Calculated properties

Crystal  Symmetry  Theory  Mass that the first step gives off as O2 [%]
Ba2ZnNiO5  Pmc2_1, No. 26  r2SCAN+U  3.3